First-principles data

HSE06 run on melt-quenched amorphous O₀.₆₆₆₇Sn₀.₃₃₃₃, O interstitial, mean over sites (remark: this method failed its lab check; a learned potential made the glass) finished: Hubbard correlation energy U_eff of the center with charge 0 = 0.92 eV, Hubbard correlation energy U_eff of the center with charge -1 = -0.83 eV
r2SCAN run on Ba₅Ga₄ (C2/m) finished: crystal density = 5.06 g/cm³
r2SCAN+rVV10 run on ZnGaPS (R3m) finished: shear modulus = 46 GPa, Young modulus = 118 GPa
HSE06 run on B19 WIr (Pmma), +1.5% biaxial strain in the (100) plane, other dimensions held finished: lowest zone-center optical phonon frequency (negative if imaginary) = 63.78 cm-1
r2SCAN run on Mg2In5Bi (Pbam) finished: In 5s orbital occupancy per atom = 1.4, normalized first moment of the occupied In 5s projected density of states about E_F = -4.90 eV, In 5p orbital occupancy per atom = 2.1, normalized first moment of the occupied In 5p projected density of states about E_F = -3.47 eV, Bi 6s orbital occupancy per atom = 1.8, normalized first moment of the occupied Bi 6s projected density of states about E_F = -10.90 eV
r2SCAN with HSE06 band edges run on Y3Cu3Sb4 (I-43d), interstitial Cu, in the growth that favours it most finished: defect formation energy of the +1 charge state for E_F at the valence band edge = 0.92 eV, defect formation energy of the 0 charge state for E_F at the valence band edge = 1.54 eV
r2SCAN+U run on Li₂MnCl₆ (P2₁/c) finished: electric field gradient V_zz at Li = 0.081 ×10²¹ V/m², Li quadrupolar asymmetry parameter η_Q = 0.79, Li quadrupolar coupling constant C_Q (absolute value) = 0.078 MHz, Li NQR frequency ν_NQR (highest line) = 0.043 MHz, electric field gradient V_zz at Mn = -2.01 ×10²¹ V/m², Mn quadrupolar asymmetry parameter η_Q = 0.54
r2SCAN run on Pd₁₂Sn₃Bi (P4/mmm) finished: mean net atomic charge of Pd from Bader analysis = -0.27 e, mean net atomic charge of Sn from Bader analysis = 0.86 e, mean net atomic charge of Bi from Bader analysis = 0.68 e